We ran r²SCAN on CaYCdAg in F-43m, #216 and found that its volume of the conventional unit cell is 405.9 Å³, its number of formula units Z is 4 and its volume per atom is 25.37 Å³.
When SrMg<sub>2</sub>CrN<sub>4</sub> in Pmn2<sub>1</sub>, #31 is calculated with SevenNet-0 (machine-learned potential), the unit cell volume (16 atoms) is 224.6 Å³ and the volume per atom is 14.04 Å³.
We ran GGA-PBEsol on GeBi<sub>2</sub>S<sub>2</sub>Te<sub>2</sub> in Imm2, #44 and found that its volume of the conventional unit cell (14 atoms) is 405.6 Å³ and its volume per atom is 28.97 Å³.
We ran r²SCAN on LaBN in Cmcm and found that its unit cell volume (12 atoms) is 171.8 Å³ and its volume per atom is 14.32 Å³.
When Ta<sub>2</sub>WNb<sub>3</sub> in Amm2, #38 is calculated with PET-MAD-S 1.6 (machine-learned potential), the conventional cell volume (Z = 2) is 213.3 Å³ and the volume per atom is 17.77 Å³.
When CsCoO<sub>2</sub> in P2<sub>1</sub>2<sub>1</sub>2<sub>1</sub>, #19 is calculated with r2SCAN+rVV10, the unit-cell volume is 280.2 Å³ and the number of formula units Z is 4.
We ran PET-OMat-S (machine-learned potential) on Tl<sub>5</sub>BiSe<sub>4</sub> in C2/m, #12 and found that its volume of the unit cell (Z = 2) is 681.8 Å³ and its volume per atom is 34.09 Å³.
We ran r²SCAN on ordered Ga<sub>0.5</sub>Al<sub>0.5</sub>As<sub>0.5</sub>P<sub>0.5</sub> in R3m, #160 and found that its unit cell volume (hexagonal axes, 12 atoms) is 259.1 Å³.